We ran GGA-PBEsol on InAl3 (space group Cmmm) and found that its λe-ph is 0.718 and its electronic mean free path ℓ at 300 K is 10.60 nm.

We ran GGA-PBEsol on C15 NaPt2 (space group Fd-3m) and found that its λe-ph is 0.274 and its electronic mean free path ℓ at 300 K is 12.71 nm.

We ran r²SCAN on YPt2Cu3 (space group Imm2) and found that its λe-ph is 0.183 and its electronic mean free path ℓ at 300 K is 14.37 nm.

When AgCu3 (space group Pmmm) is calculated with GGA-PBEsol, the λe-ph is 0.140 and the electronic mean free path ℓ at 300 K is 35.75 nm.